Simulation summary

r2SCAN predicts that Sc2MgIr4Ga in #123 has a plasma frequency of 5.26 eV, a rms Fermi velocity of 7.31 ×10⁵ m/s, a resistivity times mean free path of 13.7 ×10⁻¹⁶ Ω m², a lowest plasma frequency of 5.25 eV, a highest plasma frequency of 5.28 eV and a resistivity times mean free path along best axis of 13.4 ×10⁻¹⁶ Ω m².
HSE06 predicts that ZrTaO4 in P21/c has a computed band gap of 0.0 eV.
LDA gives Ga2AlAsSb2 in #156 (+2.25% uniaxial strain along [0001]) a density of states within about 0.2 eV of the Fermi level of 0.034 states/eV per atom, an energy relative to the unstrained cell of 4.380 meV/atom and a uniaxial stress, positive in tension of 2.401 GPa.
r2SCAN+rVV10 with HSE06 band edges predicts that BiInO3(110) [Pna21]/SrO(100) [Fm-3m] has a valence offset (film less substrate) of -0.04 eV.
r2SCAN gives paracostibite cobalt antimony sulfide a formation energy of -0.3 eV/atom.
r2SCAN predicts that ordered V2W0.5Mo0.5 in #216 has a states at the Fermi level per eV per atom of its element (V 3d) of 0.47, a states at the Fermi level per eV per atom of its element (W 5d) of 0.40 and a states at the Fermi level per eV per atom of its element (Mo 4d) of 0.44.
r2SCAN predicts that rhombohedral boron nitride (at 3 GPa) has a mean electron effective mass of 0.47 m_e.
r2SCAN gives LaMgZn17 in #160 a states at the Fermi level of 0.22 per eV per atom.